Computed values

Formula & Space group & System & Functional & Remark & Result \\
\hline
NiP$_2$TeO$_8$ & P2$_1$/m & - & r2SCAN+U & - & electron effective mass m$_e$* along the b direction 16 mₑ \\
a-(Ta$_2$O$_5$)$_{0.381}$(HfO$_2$)$_{0.413}$(La$_2$O$_3$)$_{0.119}$(Nb$_2$O$_5$)$_{0.087}$ & - & - & r2SCAN with HSE06's shift & a learned potential made the glass & calculated Tauc band gap 4.69 eV; RI at 633 nm 2.100 \\
Rb$_3$(SeO$_4$)$_2$ & C2 & - & r²SCAN & - & magnetic moment per atom 0.08 μ_B/atom \\
IrPdPt intermetallic & P3m1 & - & r²SCAN & - & principal EFG component V$_{zz}$ at the Pd site 2.25 ×10²¹ V/m²; Pd quadrupolar asymmetry parameter η$_Q$ 0.00; absolute value of eQV_zz/h at the palladium nucleus 35.8 MHz; highest nuclear quadrupole resonance frequency of palladium 10.8 MHz \\
thallium metaphosphate & P-42$_1$c & - & r²SCAN & - & energy separation between the two highest valence bands 0.00 eV \\
Ta$_2$NiRuSn$_2$ intermetallic & I-42d & evaluated at temperature T = 300 K & r²SCAN & - & frequency at which the normalised accumulated lattice thermal conductivity reaches 50% 55 cm⁻¹; frequency at which the normalised accumulated lattice thermal conductivity reaches 90% 122 cm⁻¹ \\
RhCoY$_{2}$B$_{2}$N$_{2}$ & No. 115 & - & r²SCAN & - & electronic density of states at the Fermi level N(E$_F$) 0.20 per eV per atom \\
chalcopyrite CuBSe2 & I-42d & - & HSEsol & - & calculated band gap E$_g$ 2.26 eV \\
strontium calcium tin phosphide (SrCaSn$_2$P$_2$) & P4mm & - & r2SCAN+rVV10 & - & N_4d(E$_F$) of Sr in states/(eV·Sr atom) 0.099; N_3d(E$_F$) of Ca in states/(eV·Ca atom) 0.080; N_5s(E$_F$) of Sn in states/(eV·Sn atom) 0.043; N_5p(E$_F$) of Sn in states/(eV·Sn atom) 0.33; N_3p(E$_F$) of P in states/(eV·P atom) 0.27 \\
calcium orthovanadate & R-3m & - & r²SCAN & - & principal EFG component V$_{zz}$ at the V site -0.36 ×10²¹ V/m²; V quadrupolar asymmetry parameter η$_Q$ 0.00; absolute value of eQV_zz/h at the vanadium nucleus 0.449 MHz; highest nuclear quadrupole resonance frequency of vanadium 0.096 MHz \\
Ag$_2$ZnSiO$_4$ & Pc & carriers: electrons & HSE & - & HSE06 minimum direct CB1–CB2 splitting near the CBM 3.35 eV \\
cadmium mercury selenide (Cd$_2$HgSe$_3$) & Cmc2$_1$ & - & GGA-PBEsol & - & average volume per atom 28.4 Å³ per atom \\
a-Ge$_{15}$Sb$_{47}$Te$_{38}$ (at.%) & - & - & r2SCAN+rVV10 & a learned potential made the glass & density ρ 5.92 g/cm^3 \\
C$_{11}$H$_{15}$BO$_3$ & P-1 & - & r2SCAN+rVV10 & - & m$_h$ at 2° to [001] 2.0 mₑ; m$_h$* (7° from a*) 4.5 mₑ; hole effective mass at 2° from the normal to the ac plane 13 mₑ \\
nickel oxide (Ni$_{15}$O$_{28}$) & P1 & - & r2SCAN+U & - & bulk modulus B 70 GPa \\
Ba2NdSbO6 & R-3 & Sb on Nd's site, in the growth that favours it most & r2SCAN with HSE06 band edges & - & E$_{form}$ at the VBM (q = +2) -5.27 eV; E$_{form}$ at the VBM (q = +1) -1.89 eV; E$_{form}$ at the VBM (q = 0) 0.64 eV; E$_{form}$ at the VBM (q = -1) 5.63 eV; E$_{form}$ at the VBM (q = -2) 9.68 eV; E$_{form}$ at the VBM (q = -3) 14.78 eV \\